compound & space group & theory & result \\
\hline
AlTaO4 & I41/a, No. 88 & PBEsol & conventional cell volume (24 atoms) 229.1 Å³ \\
Ca2CoO3Br & P4/nmm, No. 129 & rVV10 & conventional cell volume 210.3 Å³; number of formula units Z 2 \\
Ca2RuGaN & P4/mmm, No. 123 & vdW-DF3-opt1 & conventional cell volume 90.92 Å³; number of formula units Z 1 \\
Tl2SnI4 & Pbam, No. 55 & r2SCAN+rVV10 & conventional cell volume 582.0 Å³; number of formula units Z 2; volume per atom 41.57 Å³ \\
Ni8PdAuSn2 & P-1, No. 2 & SOGGA & conventional cell volume (Z = 1) 150.8 Å³ \\
RbGaH2 & Pnma, No. 62 & r2SCAN & conventional cell volume 318.1 Å³; number of atoms in the cell 16; volume per atom 19.88 Å³ \\
rock-salt AlAs & Fm-3m, No. 225 & CHGNet 0.3.0 (machine-learned potential) & conventional cell volume 148.2 Å³; number of atoms in the cell 8 \\
HgBiOS & C2 & PBEsol & conventional cell volume (Z = 4) 332.6 Å³ \\
LuScNb2Si2 & Pmma, No. 51 & r2SCAN & conventional cell volume (12 atoms) 230.2 Å³; volume per atom 19.18 Å³ \\
Ag2MgSe2 & P-42m, No. 111 & r2SCAN & conventional cell volume 232.7 Å³; number of formula units Z 2 \\
SrAg2Tl & Imma, No. 74 & r2SCAN & conventional cell volume 417.3 Å³; number of formula units Z 4 \\
CuFeSe2 & P3m1 & PBE & conventional cell volume (Z = 1) 86.85 Å³ \\
YCdTe & P4/nmm, No. 129 & r2SCAN & conventional cell volume 166.5 Å³; number of formula units Z 2 \\
MgTe & Fm-3m & r2SCAN & conventional cell volume 210.6 Å³; number of formula units Z 4 \\
ScZr2Co & Pnma, No. 62 & r2SCAN & conventional cell volume 323.2 Å³; number of formula units Z 4 \\
PdNb2Te5Se & Cm, No. 8 & r2SCAN+rVV10 & conventional cell volume (18 atoms) 479.4 Å³ \\
Ac2O2S & P-3m1, No. 164 & r2SCAN & conventional cell volume (5 atoms) 110.7 Å³ \\
huntite-type YAl3(BO3)4 & - & B3LYP & conventional cell volume (hexagonal axes) 549.0 Å³; number of atoms in the cell 60 \\
Cr3Pd7 & C2/m & r2SCAN & conventional cell volume (Z = 2) 295.0 Å³; volume per atom 14.75 Å³ \\
Ba3Sr3Sn2Te8 & Pm, No. 6 & PBEsol & conventional cell volume 603.5 Å³; number of formula units Z 1 \\
KSbSe2 & C2/c, No. 15 & r2SCAN+rVV10 & conventional cell volume 514.2 Å³; number of formula units Z 4 \\
CN5S5O3F & P-1, No. 2 & r2SCAN+rVV10 & conventional cell volume 447.3 Å³; number of atoms in the cell 30; volume per atom 14.91 Å³ \\
Ag2GaAlO4 & P-3m1, No. 164 & PBEsol & conventional cell volume 91.51 Å³; number of formula units Z 1 \\
MgGeN2 & R-3m & vdW-DF2 & conventional cell volume (hexagonal axes, Z = 3) 183.3 Å³ \\